Calculated properties

[r2SCAN meta-GGA] Sc2TiZnN (P4/mmm), neutral H interstitial, 30-atom cell: largest shift of a host atom = 0.067 Å